DFT results

We ran HSE06 on a lithium interstitial (Li(i)) in monoclinic S3Sc2 (space group C2/m, No. 12) and found that its transition level above valence band (+1/0) is 1.90 eV and its transition level below conduction band (+1/0) is 0.01 eV.